{"formula": "ThZrCl₈", "sg": "I-4, No. 82", "xc": "DD-r2SCANH with spin-orbit coupling", "excess of the least direct gap over the band gap by DD-r2SCANH [eV]": 0.19}
{"formula": "Fr₂NaSbCl₆", "sg": "Fm-3m, No. 225", "xc": "DD-r2SCANH with spin-orbit coupling", "excess of the least direct gap over the band gap by DD-r2SCANH [eV]": 0.20}
{"formula": "BaCeCl₆", "sg": "R-3, No. 148", "xc": "DD-r2SCANH with spin-orbit coupling", "excess of the least direct gap over the band gap by DD-r2SCANH [eV]": 0.00}
{"formula": "calcium ferrite-type SrSc₂O₄", "xc": "DD-r2SCANH with spin-orbit coupling", "excess of the least direct gap over the band gap by DD-r2SCANH [eV]": 0.00}
{"formula": "MoO₃", "sg": "I4mm, No. 107", "xc": "DD-r2SCANH with spin-orbit coupling", "excess of the least direct gap over the band gap by DD-r2SCANH [eV]": 1.13}
{"formula": "Na₃ScBr₆", "sg": "C2, No. 5", "xc": "DD-r2SCANH with spin-orbit coupling", "excess of the least direct gap over the band gap by DD-r2SCANH [eV]": 0.14}
{"formula": "SrBiO2Br", "sg": "Cmcm", "xc": "DD-r2SCANH with spin-orbit coupling", "excess of the least direct gap over the band gap by DD-r2SCANH [eV]": 0.17}
{"formula": "3R β-CuSCN", "sg": "R3m, No. 160", "xc": "DD-r2SCANH with spin-orbit coupling", "excess of the least direct gap over the band gap by DD-r2SCANH [eV]": 0.41}
{"formula": "RbF·H₂O", "sg": "Cmce, No. 64", "xc": "DD-r2SCANH with spin-orbit coupling", "excess of the least direct gap over the band gap by DD-r2SCANH [eV]": 0.00}
{"formula": "TlBaScBr6", "sg": "P21", "xc": "DD-r2SCANH with spin-orbit coupling", "excess of the least direct gap over the band gap by DD-r2SCANH [eV]": 0.07}
{"formula": "HfTiO4", "sg": "P2/c", "xc": "DD-r2SCANH with spin-orbit coupling", "excess of the least direct gap over the band gap by DD-r2SCANH [eV]": 0.04}
{"formula": "Li₂B₄O₇", "sg": "I4₁cd, No. 110", "xc": "DD-r2SCANH", "excess of the least direct gap over the band gap by DD-r2SCANH [eV]": 0.07}
{"formula": "Lu₃InGe₄O₁₄", "sg": "R-3m, No. 166", "xc": "DD-r2SCANH with spin-orbit coupling", "excess of the least direct gap over the band gap by DD-r2SCANH [eV]": 0.13}
{"formula": "AlSiP3", "sg": "Pnma", "xc": "DD-r2SCANH", "excess of the least direct gap over the band gap by DD-r2SCANH [eV]": 1.02}
{"formula": "TlPb₂Ta₃O₁₀", "sg": "P4/mmm, No. 123", "xc": "DD-r2SCANH with spin-orbit coupling", "excess of the least direct gap over the band gap by DD-r2SCANH [eV]": 0.93}
{"formula": "NaPaXe₂Br₆", "sg": "Fm-3m, No. 225", "xc": "DD-r2SCANH with spin-orbit coupling", "excess of the least direct gap over the band gap by DD-r2SCANH [eV]": 0.00}
{"formula": "Lu2CI2", "sg": "R-3m", "xc": "DD-r2SCANH with spin-orbit coupling", "excess of the least direct gap over the band gap by DD-r2SCANH [eV]": 0.90}
{"formula": "Rb₂S₂", "sg": "Immm, No. 71", "xc": "DD-r2SCANH with spin-orbit coupling", "excess of the least direct gap over the band gap by DD-r2SCANH [eV]": 0.22}
{"formula": "kaolinite (Al₂Si₂O₅(OH)₄)", "xc": "DD-r2SCANH", "excess of the least direct gap over the band gap by DD-r2SCANH [eV]": 0.09}
{"formula": "KAlICl₃", "sg": "Pnma, No. 62", "xc": "DD-r2SCANH with spin-orbit coupling", "excess of the least direct gap over the band gap by DD-r2SCANH [eV]": 0.00}
{"formula": "LiCoO2", "sg": "Fd-3m", "xc": "DD-r2SCANH", "excess of the least direct gap over the band gap by DD-r2SCANH [eV]": 0.00}
{"formula": "ClO₂", "sg": "P-1, No. 2", "xc": "DD-r2SCANH", "excess of the least direct gap over the band gap by DD-r2SCANH [eV]": 0.41}
{"formula": "PbIF", "sg": "P4/nmm", "xc": "DD-r2SCANH with spin-orbit coupling", "excess of the least direct gap over the band gap by DD-r2SCANH [eV]": 0.00}
{"formula": "Ba₂P₂S₆", "sg": "R-3m, No. 166", "xc": "DD-r2SCANH with spin-orbit coupling", "excess of the least direct gap over the band gap by DD-r2SCANH [eV]": 0.00}